Calculated properties

At the optB86b-vdW level, Cu1 La2 P2 Pt1 in P-6m2 shows a cell volume V (6 atoms) of 123.8 Å³.

According to r2SCAN+U, Mn1 O7 P2 in P6₃/m has a conventional cell volume (Z = 2) of 244.8 Å³.

According to r2SCAN, Co3 Ir3 V2 in Pmmm has a unit cell volume (8 atoms) of 100.1 Å³ and a volume per atom of 12.51 Å³.

At the r2SCAN+rVV10 level, K₂TiO₃ (potassium metatitanate) in Cmcm shows a unit cell volume of 373.7 Å³, a number of formula units Z of 4 and a volume per atom of 15.57 Å³.